Simulation summary

formula & space group & theory & result \\
\hline
Y2Ni4Ga3Si & P-4m2, no. 115 & r²SCAN & minimum nickel–gallium bond distance d_min 2.35 Å; minimum nickel–silicon bond distance d_min 2.35 Å; minimum yttrium–nickel bond distance d_min 3.08 Å \\
K3DySi2O7 & P63/mcm, no. 193 & r²SCAN & average phonon frequency of the K atoms 128 cm-1; average phonon frequency of the Dy atoms 148 cm-1; average phonon frequency of the Si atoms 596 cm-1; average phonon frequency of the O atoms 453 cm-1 \\
YFe4Ni8 & I4/mmm, no. 139 & r²SCAN & Y-site V_zz 1.42 ×10²¹ V/m²; η of the EFG at Y 0.00; Fe-site V_zz -6.92 ×10²¹ V/m²; η of the EFG at Fe 0.69 \\
LiPt7 & Fm-3m, no. 225 & r²SCAN & imaginary part of the interband dielectric function at 0.5 eV 135; imaginary part of the interband dielectric function at 0.75 eV 70; imaginary part of the interband dielectric function at 1 eV 48; imaginary part of the interband dielectric function at 1.25 eV 34; imaginary part of the interband dielectric function at 1.5 eV 25; imaginary part of the interband dielectric function at 2 eV 18 \\